DFT results

Calculations on S migration by the vacancy mechanism in La2O3 [P-3m1] (hexagonal, on O's site, paired with a vacancy of O, charge 0) with r2SCAN meta-GGA (remark: only the highest hops were relaxed with spin polarisation) yield a maximum E_saddle among steps that move the dopant of 2.82 eV.